formula  theory  remark  result
interface between TiAl and AlN(0001)  r2SCAN with HSE06 band edges  this method failed its lab check  n-type SBH 3.07 eV; p-type SBH 2.54 eV
a-SiTiO4/1L WS2 stack  r2SCAN with hybrid band edges  a learned potential made the glass; this method failed its lab check  conduction band discontinuity (SiTiO4 relative to WS2) 0.692 eV; valence band discontinuity (barrier for holes) 3.798 eV
hexagonal Zn(0001) deposited on monoclinic Sb2AsS2(20-1)  r2SCAN+rVV10 with HSE06 band edges  this method failed a lab check: a barrier's change between two metals on one substrate  n-type SBH 0.292 eV; p-type SBH 0.314 eV
interface between ScSi and AlN(10-10)  r2SCAN with HSE06 band edges  this method failed its lab check  n-type SBH 2.79 eV; p-type SBH 2.82 eV
Pm-3m TmAu(110) on Cm ScAl3N4(010) [wurtzite (11-20)]  r2SCAN+rVV10 with HSE06 band edges  this method failed a lab check: a barrier's change between two metals on one substrate; 4f levels left out  n-type SBH 2.27 eV; p-type SBH 2.77 eV
hexagonal TaSi2(10-10) deposited on cubic SrTiO3(110)  r2SCAN+rVV10 with HSE06 band edges  this method failed a lab check: a barrier's change between two metals on one substrate  n-type SBH 0.10 eV; p-type SBH 3.24 eV
hexagonal La(0001) deposited on orthorhombic ScAlN2(010) [wurtzite (10-10)]  r2SCAN+rVV10 with HSE06 band edges  this method failed a lab check: a barrier's change between two metals on one substrate  n-type SBH 1.31 eV; p-type SBH 2.90 eV
I4/mmm MoSi2(001) on I-42d AgGaS2(110)  r2SCAN+rVV10 with HSE06 band edges  this method failed a lab check: a barrier's change between two metals on one substrate  n-type SBH 0.692 eV; p-type SBH 1.58 eV
orthorhombic IrSi(010) deposited on tetragonal AlInP2(100) [zincblende (110)]  r2SCAN+rVV10 with HSE06 band edges  this method failed a lab check: a barrier's change between two metals on one substrate  n-type SBH 1.15 eV; p-type SBH 1.04 eV
RuAl(110) deposited on ZrO2(100) (polar orthorhombic hafnia structure)  r2SCAN+rVV10 with HSE06 band edges  -  n-type SBH 1.65 eV
cubic LaCd(110) deposited on tetragonal Cu2S(100)  r2SCAN+rVV10 with HSE06 band edges  this method failed a lab check: a barrier's change between two metals on one substrate  n-type SBH 0.477 eV; p-type SBH 0.839 eV
Ir(111) on TiO2(110) (brookite structure)  r2SCAN+rVV10 with HSE06 band edges  -  n-type SBH 0.765 eV
monolayer SnS on Ti(10-10)  r2SCAN+rVV10 with HSE06 band edges  the sheet didn't stay whole; this method failed a lab check: a barrier's change between two contacts, against spectra  n-type SBH 0.899 eV; p-type SBH 1.239 eV
tetragonal NbAs(001) deposited on cubic InP(110)  r2SCAN+rVV10 with HSE06 band edges  this method failed a lab check: a barrier's change between two metals on one substrate  n-type SBH 0.58 eV; p-type SBH 0.80 eV
cubic FeNi3(100) deposited on Ruddlesden-Popper Ba2ZrS4(001)  r2SCAN+rVV10 with HSE06 band edges  this method failed a lab check: a barrier's change between two metals on one substrate  n-type SBH -1.11 eV; p-type SBH 2.47 eV
fcc Cu(111) deposited on monoclinic Y2SiO5(20-1)  r2SCAN+rVV10 with HSE06 band edges  this method failed a lab check: a barrier's change between two metals on one substrate  n-type SBH 2.58 eV; p-type SBH 3.98 eV
P4/mmm MnAl(201) on P-3m1 CaMg2Bi2(10-11)  r2SCAN+rVV10 with HSE06 band edges  this method failed a lab check: a barrier's change between two metals on one substrate  n-type SBH 0.470 eV
a-Tb0.7P0.3O1.1N0.47/GaN stack  r2SCAN with hybrid band edges  a learned potential made the glass; this method failed a lab check: barrier for electrons; 4f levels left out  conduction band discontinuity (Tb0.7P0.3O1.1N0.47 relative to GaN) 2.038 eV
fcc Cu(110) deposited on β-KBiS2(10-14)  r2SCAN+rVV10 with HSE06 band edges  this method failed a lab check: a barrier's change between two metals on one substrate  n-type SBH -0.298 eV; p-type SBH 1.99 eV
Nb(100) contact to 1L PdSe2  r2SCAN+rVV10 with HSE06 band edges  the sheet didn't stay whole; this method failed a lab check: a barrier's change between two contacts, against spectra  n-type SBH 1.259 eV; p-type SBH 0.986 eV
W(110) deposited on ZnGa2O4(001) (spinel type)  r2SCAN+rVV10 with HSE06 band edges  -  n-type SBH 0.809 eV
hexagonal Sm(0001) deposited on 4H SiC(0001)A  r2SCAN+rVV10 with HSE06 band edges  this method failed a lab check: a barrier's change between two metals on one substrate; 4f levels left out  n-type SBH 1.70 eV; p-type SBH 1.45 eV
interface between Ag and c-BN(001)  r2SCAN with HSE06 band edges  this method failed its lab check  n-type SBH 2.15 eV; p-type SBH 3.63 eV
Hf on c-BN(110)  r2SCAN with HSE06 band edges  this method failed its lab check  n-type SBH 3.89 eV; p-type SBH 1.89 eV